When SnGaInO5 (P2/m, no. 10) is calculated with r2SCAN, the elongation of the equilibrium shape is 1.13, the flatness of the equilibrium shape is 1.37, the share of the equilibrium shape on its main form of face is 19 %, the mean surface energy of the equilibrium shape is 1.26 J/m², the formation energy of a 5 nm particle is -1.785 eV per atom and the sphericity of the equilibrium shape is 0.908.
When SnSc2O (Pnma, no. 62) is calculated with r2SCAN, the elongation of the equilibrium shape is 1.19, the flatness of the equilibrium shape is 1.16, the share of the equilibrium shape on its main form of face is 59 %, the mean surface energy of the equilibrium shape is 0.881 J/m², the formation energy of a 5 nm particle is -1.794 eV per atom and the sphericity of the equilibrium shape is 0.87.
We ran r2SCAN on LaCo2Ge2 (I4/mmm) and found that its elongation of the equilibrium shape is 1, its flatness of the equilibrium shape is 1.45, its mean surface energy of the equilibrium shape is 1.25 J/m², its formation energy of a 5 nm particle is -0.357 eV per atom and its sphericity of the equilibrium shape is 0.91.
We ran r2SCAN on perovskite CaRhO3 (Pnma) and found that its elongation of the equilibrium shape is 1.01, its flatness of the equilibrium shape is 1.01, its mean surface energy of the equilibrium shape is 1.449 J/m², its formation energy of a 5 nm particle is -1.766 eV per atom and its sphericity of the equilibrium shape is 0.96.
We ran r²SCAN+rVV10 on AlHf3N (Cmcm, no. 63) and found that its elongation of the equilibrium shape is 1.01, its flatness of the equilibrium shape is 1.05, its share of the equilibrium shape on its main form of face is 31 %, its mean surface energy of the equilibrium shape is 2.39 J/m², its formation energy of a 5 nm particle is -0.774 eV per atom and its sphericity of the equilibrium shape is 0.95.